zinc-blende AlP (F-43m, No. 216), -2% (001) biaxial strain | GFN1-xTB (tight binding) | strain energy per atom 5.696 meV atom⁻¹ | avg. in-plane stress (+ = tension) -2.196 GPa
Mg2ZnO3 (I4/mmm, No. 139), +2.25% (001) biaxial strain | PET-OMat-S (machine-learned potential) | strain energy per atom 7.228 meV atom⁻¹ | avg. in-plane stress (+ = tension) 4.961 GPa
In3GaSbAs3 (R3m, No. 160), (0001) plane strained biaxially by +1%, remaining dimensions unchanged | DFT (PBE) | strain energy per atom 2.046 meV atom⁻¹ | avg. in-plane stress (+ = tension) 1.114 GPa
CoNi4Cu5 (P-6m2, No. 187), -1.5% (0001) biaxial strain | PET-OMat-S (machine-learned potential) | strain energy per atom 6.530 meV atom⁻¹ | avg. in-plane stress (+ = tension) -6.413 GPa
CdTe, +0.75% (111) biaxial strain | PET-OMat-S+D3(BJ) (machine-learned potential) | strain energy per atom 0.678 meV atom⁻¹ | avg. in-plane stress (+ = tension) 0.442 GPa
wurtzite ZnS (P63mc), +3% biaxial strain in the (0001) plane, other dimensions held | DFT (PBEsol) | strain energy per atom 16.46 meV atom⁻¹ | avg. in-plane stress (+ = tension) 4.944 GPa
NaNCO (R3m), +2% biaxial strain in the (11-20) plane, other dimensions held | r2SCAN meta-GGA | strain energy per atom 2.795 meV atom⁻¹ | avg. in-plane stress (+ = tension) 1.767 GPa
TiSiC2 (R3m, No. 160), +0.75% (0001) biaxial strain | DFT (PBE) | strain energy per atom 1.549 meV atom⁻¹ | avg. in-plane stress (+ = tension) 2.840 GPa
Mg2Si (Fm-3m), +1% biaxial strain in the (110) plane, other dimensions held | DFT-LDA | strain energy per atom 1.488 meV atom⁻¹ | avg. in-plane stress (+ = tension) 1.434 GPa
cassiterite (SnO2), +0.75% (001) biaxial strain | PET-MAD-S 1.6 (machine-learned potential) | strain energy per atom 1.333 meV atom⁻¹ | avg. in-plane stress (+ = tension) 2.316 GPa
famatinite (Cu3SbS4), +0.75% shear deformation between [110] and [001] | PET-MAD-S 1.6 (machine-learned potential) | strain energy per atom 0.171 meV atom⁻¹ | σ_shear 0.348 GPa
GaN, (0001) plane strained biaxially by -2.25%, remaining dimensions unchanged | GFN1-xTB (tight binding) | strain energy per atom 10.34 meV atom⁻¹ | avg. in-plane stress (+ = tension) -5.971 GPa
AlBN2 (Pmc21, No. 26), uniaxial strain ∥ [100]: +3%, transverse dimensions constant | CHGNet 0.3.0+D3(BJ) (machine-learned potential) | strain energy per atom 8.519 meV atom⁻¹ | tension-positive uniaxial stress 10.18 GPa
ordered Ga0.5Al0.5N (R3m, No. 160), -1.6% (0001) biaxial strain | PET-MAD-S 1.6 (machine-learned potential) | strain energy per atom 8.554 meV atom⁻¹ | avg. in-plane stress (+ = tension) -8.099 GPa
PbFCl-type BaFBr, +2.4% uniaxial strain parallel to [110] | DFT (PBEsol) | strain energy per atom 1.993 meV atom⁻¹ | tension-positive uniaxial stress 1.155 GPa